DFT results

W2SiO6 [C2/m]
functional: r²SCAN
unit cell volume: 1914 Å³
number of atoms in the cell: 144
volume per atom: 13.29 Å³

tetragonal YFe2CoC [P4/mmm, no. 123]
functional: r²SCAN+rVV10
conventional cell volume: 64.87 Å³
number of atoms in the cell: 5
volume per atom: 12.97 Å³

TaNbN2 [Pmm2]
functional: PBEsol
cell volume V: 42.51 Å³
number of atoms in the cell: 4
volume per atom: 10.63 Å³

B2 MgAu
functional: revPBE
cell volume: 37.03 Å³
number of formula units Z: 1

monoclinic TiTa2W2Mo4 [C2/m, no. 12]
functional: r²SCAN
conventional cell volume: 290.8 Å³
number of atoms in the cell: 18

orthorhombic Na5AgO4 [Cmcm, no. 63]
functional: PBE
volume of the unit cell (40 atoms): 636.0 Å³

Cr2Se2ICl [Pmm2]
functional: r²SCAN+rVV10
unit cell volume: 146.0 Å³
number of formula units Z: 1
volume per atom: 24.34 Å³

orthorhombic Pt5NiSi3 [Amm2, no. 38]
functional: PET-OMat-S (machine-learned potential)
cell volume V (Z = 2): 257.3 Å³
volume per atom: 14.30 Å³

trigonal CaZn7O8 [P3m1, no. 156]
functional: r²SCAN
volume of the unit cell (16 atoms): 198.2 Å³

rhombohedral CsSc2PaS4 [R-3m, no. 166]
functional: r²SCAN
volume of the unit cell (hexagonal axes): 532.6 Å³
number of atoms in the cell: 24

trigonal InAlN2 [P3m1, no. 156]
functional: LDA
conventional cell volume: 50.12 Å³
number of formula units Z: 1

tetragonal CoGa3 [P42/mnm, no. 136]
functional: revPBE
volume of the unit cell (Z = 4): 259.4 Å³

hexagonal SrP [P-62m, no. 189]
functional: PBEsol
cell volume V (12 atoms): 330.3 Å³
volume per atom: 27.52 Å³

Sb3As5Te6 [Pm]
functional: HSE06
volume of the unit cell: 399.2 Å³
number of atoms in the cell: 14
volume per atom: 28.51 Å³

hexagonal KLi2AlF6 [P63mc, no. 186]
functional: r²SCAN
cell volume V (Z = 2): 248.4 Å³

rhombohedral CuS [R3m, no. 160]
functional: r²SCAN
cell volume (hexagonal axes, 30 atoms): 516.7 Å³

orthorhombic AuAg3In3Ga [Amm2, no. 38]
functional: AM05
conventional cell volume (Z = 2): 307.2 Å³

orthorhombic MnLi4Au [Cmmm, no. 65]
functional: r²SCAN
remark: not the ground state
cell volume (12 atoms): 190.9 Å³

CuIn5Te8 [C2]
functional: r²SCAN+rVV10
volume of the conventional unit cell: 950.6 Å³
number of formula units Z: 2
volume per atom: 33.95 Å³

hexagonal MnSn [P6/mmm, no. 191]
functional: r²SCAN
cell volume (Z = 3): 120.5 Å³
volume per atom: 20.08 Å³

tetragonal TaTiW2Mo2 [I4/mmm, no. 139]
functional: EAM (force field)
conventional cell volume (24 atoms): 393.9 Å³

Zr6Ta3Mo2C9 [I4/mmm]
functional: r²SCAN
unit cell volume: 510.8 Å³
number of formula units Z: 2

cubic MnZn [Pm-3m, no. 221]
functional: LDA
remark: not the ground state
unit cell volume: 24.15 Å³
number of atoms in the cell: 2
volume per atom: 12.07 Å³

hexagonal Zr2FeN [P63/mmc, no. 194]
functional: r²SCAN
remark: doubtful
cell volume V: 121.4 Å³
number of formula units Z: 2
volume per atom: 15.18 Å³

MoSi2-type Au2Al [I4/mmm, no. 139]
functional: PET-OMAD-S (machine-learned potential)
unit cell volume: 96.57 Å³
number of formula units Z: 2
volume per atom: 16.09 Å³

rhombohedral Cu [R-3m, no. 166]
functional: EAM (force field)
conventional cell volume (hexagonal axes): 106.0 Å³
number of atoms in the cell: 9

Rh4NiPtAl6 [I4/mmm]
functional: HSE03
conventional cell volume: 315.4 Å³
number of formula units Z: 2

monoclinic Ni3Pd4 [C2/m, no. 12]
functional: r²SCAN
unit cell volume (Z = 2): 186.2 Å³

LiTaO3 [R-3c]
functional: HSE06
volume of the unit cell (hexagonal axes, Z = 6): 317.2 Å³
volume per atom: 10.57 Å³

Pb2TeS [R-3m]
functional: PBE
volume of the conventional unit cell (hexagonal axes): 372.4 Å³
number of formula units Z: 3

monoclinic Ta4IrPdNi2Si8 [Cm, no. 8]
functional: PBEsol
cell volume: 457.6 Å³
number of formula units Z: 2

orthorhombic Ga2AlN3 [Cmc21, no. 36]
functional: BEEF-vdW
volume of the unit cell (24 atoms): 274.9 Å³
volume per atom: 11.45 Å³